According to r2SCAN+U, SrMo₃O₆(PO₄)₂ in P2₁/m, No. 11 (600 K) has a lattice thermal conductivity in 100 nm grains of 1.1 W/(m K) and an isochoric heat capacity of 2.75 MJ/(m³ K).